Simulation summary

- Ba12FeS20Si3 (Pm, no. 6), at a temperature of 300 K: r2SCAN+rVV10 lattice contribution to the thermal conductivity 1.0 W/mK, lattice contribution to thermal conductivity in the isotopically pure limit 1.1 W/mK, lattice thermal conductivity κL for 100 nm grains 0.78 W/mK, lattice thermal diffusivity (D_lat) 0.74 mm²/s, heat capacity at constant volume (Cv) 1.41 MJ/(m³ K), anharmonic phonon line width in % of frequency (heat-capacity-weighted average) 3.0
- Ti2NbFe5B2 (P4/mbm): DFT (r2SCAN) ⟨V_Bader⟩(Ti) 9.2 Å^3, ⟨V_Bader⟩(Nb) 12.9 Å^3, ⟨V_Bader⟩(Fe) 12.2 Å^3, ⟨V_Bader⟩(B) 8.3 Å^3